[HISS] C3 Si4 Sn3 (R3m, no. 160), +2% equibiaxial strain in (0001): calculated E_gap = 0.00 eV
[DFT-PBEsol] CdHg2STe2 (P3m1): wavenumber of the lowest-lying optical phonon at the Brillouin zone centre (negative if imaginary) = 18.68 1/cm
[DFT-r2SCAN] In1 Sn1 Ti2 (P4/mmm, no. 123): elastic stiffness C11 = 142 GPa, elastic stiffness C12 = 80.8 GPa, elastic stiffness C13 = 59.6 GPa, elastic stiffness C33 = 147 GPa, elastic stiffness C44 = 72.2 GPa, elastic stiffness C66 = 74.7 GPa
[r2SCAN+U] double perovskite Ca2FeSbO6: E_form = -2.47 eV/atom
[DFT-r2SCAN] Ag4 La1 Y5 (P4/mmm, no. 123): occupation n_4d per Ag atom = 9.7, centroid of the occupied Ag 4d PDOS (EF = 0) = -5.23 eV
[DFT-r2SCAN] B4 Ti3 (Immm, no. 71): occupation n_3d per Ti atom = 2.8, centroid of the occupied Ti 3d PDOS (EF = 0) = -2.04 eV, occupation n_2p per B atom = 2.6, centroid of the occupied B 2p PDOS (EF = 0) = -4.03 eV
[r2SCAN+rVV10] Cd1 S4 Sb2 (C2/m, no. 12): calculated direct band gap = 1.70 eV
[r2SCAN+rVV10 and r2SCAN] K3BS3 (P21/c): wavenumber ν̃ of the most intense IR line = 809 1/cm, IR intensity of the most intense mode = 620 km/mol, summed IR intensity ΣI_IR = 2089 km/mol, wavenumber of the highest-lying longitudinal polar phonon = 843 1/cm
[DFT-r2SCAN] Fe1 Ni5 (Cmmm, no. 65), under uniaxial strain of +1.5% in the [001] direction: calculated E_gap = 0.00 eV
[r2SCAN-L] Ru1 Si2 Ta2(001) slab (C2/m, no. 12), film 7.9 angstroms in thickness (remark: doubtful: it includes the strain energy of another functional's geometry): specific surface energy = 2.51 J m-2
[DFT-r2SCAN] Ba5 Ga2 Zn1 (I4/mcm, no. 140): ρλ along the worst axis = 62.9 ×10⁻¹⁶ Ω m², transport spin polarisation = 34 %
[DFT-r2SCAN] Ag1 Ga2 Lu3 (P4/mmm, no. 123): wavenumber of the lowest-lying optical phonon at the Brillouin zone centre (negative if imaginary) = 62.61 1/cm
[r2SCAN+U] K3LiCr2Cl9 (P-3m1): TCW = 216 K
[DFT-r2SCAN] C3 Fe17 Ho2 (R-3m, no. 166): Vzz at the C nucleus = 0.85 ×10²¹ V/m², asymmetry parameter η of the C EFG tensor = 0.40
[r2SCAN, static, by perturbation theory] Cs1 I3 Zn1 (Cmc21, no. 36): maximum co-polarised NLO coefficient d in the static limit = 7.92 pm/V, static powder d_eff = 3.23 pm/V
[DFT-PBEsol] Ca1 Cd1 Hf2 O6 (Imm2, no. 44): E_form = -2.96 eV/atom
[r2SCAN+rVV10 with dielectric-dependent hybrid r2SCAN band edges] cubic GaAs (110)/cubic AlAs (110) (remark: this method missed its lab check): conduction band lineup (GaAs measured from AlAs) = -0.21 eV; vs measured: the interface of GaAs with AlAs: conduction band offset = 0.29 eV (AlAs's edge is the higher, 300 K)
[TM] Ni1 O2 Sb1(110) slab (C2221, no. 20), film 8.8 angstroms in thickness: workfunction = 3.63 eV
[r2SCAN+rVV10] Ag1 Sc5 Te8 (F-43m, no. 216), 300 K: ω at 50% κph accumulation = 23 1/cm, ω at 90% κph accumulation = 66 1/cm
[DFT-r2SCAN] Co1 Sc2 Zn1 (P4/mmm, no. 123): G-modulus = 53 GPa, tensile modulus = 132 GPa
[DFT-r2SCAN] ordered AgGaSe0.5S1.5 (C2, no. 5): bulk modulus = 65 GPa
[r2SCAN+U] Ni2Co3O8 (P-1): G-modulus = 91.0 GPa, tensile modulus = 231 GPa, Poisson's ratio ν = 0.27, ρ_calc = 5.74 g/cm^3, B = 159 GPa, elastic anisotropy (universal index) = 0.68
[r2SCAN+U] LaMnO3 (P4/mbm): calculated energy gap for the semiconducting spin direction = 4.01 eV
[r2SCAN+U] Cr2 O12 Se4 Zn1 (Pc, no. 7): effective mass of electrons at an angle of 9° to [10−1] = 1.1 mₑ, electron effective mass along the b axis = 1.6 mₑ, effective mass of electrons at an angle of 8° to [101] = 2.6 mₑ
[DFT-r2SCAN] Ag1 Ru3 Y4 (P4/mmm, no. 123): occupation n_4d per Y atom = 2.1, centroid of the occupied Y 4d PDOS (EF = 0) = -1.82 eV, occupation n_4d per Ru atom = 7.5, centroid of the occupied Ru 4d PDOS (EF = 0) = -1.49 eV, occupation n_4d per Ag atom = 9.7, centroid of the occupied Ag 4d PDOS (EF = 0) = -5.39 eV
[DFT-PBEsol] Cr1 O2 Sr1 (P4/mmm, no. 123): volume per atom = 13.0 A^3/atom
[r2SCAN+rVV10] orthorhombic HfSi (210) with a FeB-type ZrGe (010) overlayer, fit 4: interfacial work of separation = 2.65 J m-2, minimum atom–atom distance between film and substrate = 2.41 Å, ΔΦ (ZrGe relative to HfSi) = -0.622 eV
[DFT-r2SCAN] Al2 K2 O7 Sb2 (P-3m1, no. 164), 300 K: median vg (heat carriers, lowest-κ direction) = 1.8 km/s
[r2SCAN+D3(BJ)] ordered PdTeSe0.5S0.5, two-dimensional structure (remark: doubtful): workfunction = 6.12 eV
[DFT-r2SCAN] Co1 Pt1 Ti1 Zn1 (F-43m, no. 216): N(EF) = 0.32 per eV per atom
[r2SCAN + SOC] cadmium(II) oxide (CdO) (Fm-3m, no. 225) (remark: The undoped crystal's own electrons and holes change the coefficient by 10 μV/K or more up to 10¹⁹ per cm³ at 300 K, up to 10²⁰ at 600 K and up to 10²¹ at 900 K, and the second set's often at heavier doping and lower temperature too. Those values, of which some even have their sign reversed, hang on the gap, and on giving electrons and holes the same relaxation time. r2SCAN usually makes a gap too narrow. HSE06 gives these bands a gap of 0.88 eV): thermoelectric power of the undoped crystal at room temperature = -47 μV/K, thermoelectric power of the undoped crystal at 600 K = -11 μV/K, thermoelectric power of the undoped crystal at 900 K = -1 μV/K
[DFT-r2SCAN] B2 Ca3 Ni6 Si1 (R-3m, no. 166): interband part of Im ε(ω) at a photon energy of 0.5 eV = 71, interband part of Im ε(ω) at a photon energy of 0.75 eV = 52, interband part of Im ε(ω) at a photon energy of 1 eV = 39, interband part of Im ε(ω) at a photon energy of 1.25 eV = 29, interband part of Im ε(ω) at a photon energy of 1.5 eV = 22, interband part of Im ε(ω) at a photon energy of 2 eV = 11